Computed values

According to DFT-r2SCAN, MgTa2O6 [P42/mnm] has a cell volume of 205.2 Å³, a number of atoms in the cell of 18 and a volume per atom of 11.40 Å³.
According to DFT-r2SCAN, Li3C [C2/m] has a unit-cell volume (Z = 4) of 235.4 Å³ and a volume per atom of 14.71 Å³.
At the DFT-r2SCAN level, monoclinic BrCaO$_{6}$ [Cc, No. 9] shows a volume of the conventional unit cell (32 atoms) of 478.7 Å³.
At the rev-vdW-DF2 level, hexagonal FNbP [P$\bar{6}$m2, No. 187] shows a volume of the conventional unit cell of 94.65 Å³, a number of atoms in the cell of 6 and a volume per atom of 15.77 Å³.
At the DFT-r2SCAN level, triclinic B$_{8}$Hf$_{3}$O$_{20}$Sn [P1, No. 1] shows a unit-cell volume of 271.7 Å³ and a number of atoms in the cell of 32.
At the SevenNet-0 (machine-learned potential) level, tetragonal barium calcium zirconium oxide BaCaZr$_{2}$O$_{6}$ [P4/mmm] shows a unit-cell volume of 149.1 Å³ and a number of atoms in the cell of 10.
At the r2SCAN+rVV10 level, AgAu(SeO4)2 [P-1] shows a cell volume of 162.2 Å³ and a number of atoms in the cell of 12.
At the MEAM (force field) level, orthorhombic Fe$_{7}$Pt [Cmmm, No. 65] (remark: doubtful: it relaxed to a cell whose proportions differ from the given one's by over 8%) shows a volume of the conventional unit cell (Z = 2) of 196.4 Å³ and a volume per atom of 12.28 Å³.
According to DFT-PBEsol, CuHg2InSe4 [I-4] has a volume of the conventional unit cell of 421.5 Å³ and a number of atoms in the cell of 16.
At the rigid-ion Morse (force field) level, Zr2SiGeO8 [Pmmm] shows a unit cell volume (12 atoms) of 131.9 Å³.
According to r2SCAN+rVV10, monoclinic O$_{7}$Ti$_{2}$W [P2$_{1}$, No. 4] has a unit cell volume of 434.0 Å³ and a number of formula units Z of 4.
According to DFT-PBEsol, rhombohedral Cd$_{4}$S$_{3}$Se$_{2}$Zn [R3m, No. 160] has a unit cell volume (hexagonal axes) of 745.9 Å³, a number of formula units Z of 3 and a volume per atom of 24.86 Å³.
At the PBE+D4 level, AlB3As4 [Pmm2] shows a cell volume V (Z = 1) of 153.6 Å³.
At the DFT-PBE level, tetragonal HfO$_{6}$Sr$_{2}$Ti [I4/m, No. 87] shows a cell volume V of 261.1 Å³, a number of formula units Z of 2 and a volume per atom of 13.05 Å³.
According to r2SCAN+rVV10, MgPb2SnSe4 [C2/m] has a conventional cell volume of 421.4 Å³ and a number of formula units Z of 2.
According to DFT-HSE06, CaMg4SnBi2 [R-3m] has a unit-cell volume (hexagonal axes) of 684.0 Å³ and a number of formula units Z of 3.
According to DFT-r2SCAN, rhombohedral C$_{6}$Hf$_{4}$Nb$_{3}$ [R$\bar{3}$m, No. 166] has a volume of the conventional unit cell (hexagonal axes, Z = 3) of 535.2 Å³.
According to PET-OMat-S (machine-learned potential), hexagonal AsRhSr [P6$_{3}$/mmc, No. 194] has a cell volume of 142.8 Å³ and a number of atoms in the cell of 6.
At the r2SCAN+rVV10 level, orthorhombic GeSc$_{3}$Te$_{2}$ [Immm, No. 71] shows a volume of the unit cell (12 atoms) of 285.4 Å³.
At the DFT-r2SCAN level, cubic Ga$_{16}$Hf$_{6}$Os$_{7}$ [Fm$\bar{3}$m, No. 225] shows a unit-cell volume (Z = 4) of 1862 Å³.
At the r2SCAN-L level, tetragonal Al$_{2}$CaPtZn [I4mm, No. 107] shows a cell volume V (10 atoms) of 190.3 Å³ and a volume per atom of 19.03 Å³.
At the DFT-PBEsol level, cubic Ag$_{2}$GeLi [Fm$\bar{3}$m, No. 225] shows a conventional cell volume of 250.4 Å³ and a number of atoms in the cell of 16.
At the DFT-PBEsol level, CsCu3Se2 [P-3m1] shows a unit cell volume of 171.5 Å³, a number of formula units Z of 1 and a volume per atom of 28.58 Å³.
At the r2SCAN+rVV10 level, orthorhombic ReTe$_{4}$W [Pmmn, No. 59] shows a volume of the conventional unit cell (Z = 2) of 313.9 Å³.
According to r2SCAN+rVV10, Co2Cu5 [C2/m] has a unit-cell volume of 156.0 Å³, a number of atoms in the cell of 14 and a volume per atom of 11.14 Å³.
According to DFT-r2SCAN, triclinic O$_{12}$Pb$_{4}$Rb$_{7}$ [P$\bar{1}$, No. 2] has a unit cell volume of 995.4 Å³ and a number of formula units Z of 2.
At the DFT-r2SCAN level, hexagonal N$_{4}$PbSiW [P6$_{3}$, No. 173] shows a unit-cell volume (Z = 6) of 672.0 Å³.
According to DFT-r2SCAN, rhombohedral Ir$_{3}$SiZr$_{2}$ [R$\bar{3}$m, No. 166] has a unit cell volume (hexagonal axes, 18 atoms) of 290.9 Å³.
At the HSEsol level, tetragonal O$_{2}$Ta [I4$_{1}$/a, No. 88] shows a cell volume of 1100 Å³, a number of atoms in the cell of 96 and a volume per atom of 11.46 Å³.
According to MACE-MPA-0 (machine-learned potential), tetragonal Co$_{5}$Cr [P4/mmm, No. 123] has a unit cell volume (6 atoms) of 64.98 Å³.
According to DFT-PBEsol, rhombohedral Na$_{3}$S$_{3}$SeV [R3m, No. 160] has a volume of the unit cell (hexagonal axes, 24 atoms) of 959.9 Å³ and a volume per atom of 40.00 Å³.
At the DFT-PBEsol level, RbCeOSe [Pmm2] shows a cell volume (Z = 1) of 121.9 Å³ and a volume per atom of 30.48 Å³.